rVV10 run on monoclinic Mo2TiS5Se (Cm) finished: conventional cell volume (Z = 2) = 349.3 Å³, volume per atom = 19.41 Å³
DFT (PBEsol) run on Al6N5As (R3) finished: conventional cell volume (hexagonal axes) = 432.6 Å³, number of atoms in the cell = 36, volume per atom = 12.02 Å³
r2SCAN meta-GGA run on monoclinic BeSn2ZnTe4 (beryllium tin zinc telluride) (C2/m) finished: conventional cell volume = 425.6 Å³, number of atoms in the cell = 16
HSE06 hybrid DFT run on triclinic LiAgCdSiSe3Te (P1) finished: conventional cell volume (Z = 1) = 210.5 Å³